Simulation summary

formula & symmetry & functional & result \\
\hline
Mg3Pd2AgIn3 & P-62m & DFT (r2SCAN) & unscreened Drude plasma energy 5.75 eV; lowest principal unscreened plasma frequency 5.70 eV; lowest plasmon energy 11.70 eV; Q_LSP (−ε′/ε″) at 633 nm 1.2; solar absorptance of an opaque sample 27 %; luminous transmittance of a 10 nm thick film 31 % \\
SrAu6Ge2 & P4/mmm & DFT (r2SCAN) & unscreened Drude plasma energy 5.34 eV; lowest principal unscreened plasma frequency 4.99 eV; lowest plasmon energy 11.44 eV; Q_LSP (−ε′/ε″) at 633 nm 0.27; solar absorptance of an opaque sample 36 %; luminous transmittance of a 10 nm thick film 22 % \\
CoPd2 & Immm & DFT (r2SCAN) & unscreened Drude plasma energy 6.38 eV; lowest principal unscreened plasma frequency 5.63 eV; Q_LSP (−ε′/ε″) at 633 nm 0.47; solar absorptance of an opaque sample 31 %; luminous transmittance of a 10 nm thick film 17 %; width of the photon-energy range with hyperbolic dispersion 0.00 eV \\
tetragonal SrNi4Si6 & I-42m & DFT (r2SCAN) & unscreened Drude plasma energy 3.99 eV; lowest principal unscreened plasma frequency 3.00 eV; lowest plasmon energy 17.19 eV; solar absorptance of an opaque sample 44 %; luminous transmittance of a 10 nm thick film 18 %; width of the photon-energy range with hyperbolic dispersion 0.00 eV \\